## HgGa4Sb4Te (R3m)
r2SCAN+rVV10 results
unit-cell volume (hexagonal axes): 888.6 Å³
number of atoms in the cell: 30